When RuSb on top of H-terminated diamond (111) is calculated with r2SCAN with HSE06 band edges (remark: this method failed its lab check), the Schottky barrier height for electrons is 4.77 eV and the Schottky barrier height for holes is 0.52 eV.
We ran DFT (r2SCAN) on cubic LaMgAgZn (space group F-43m, no. 216) and found that its shortest La–Ag distance is 3.09 Å, its shortest La–Zn distance is 3.09 Å and its shortest Mg–Ag distance is 3.09 Å.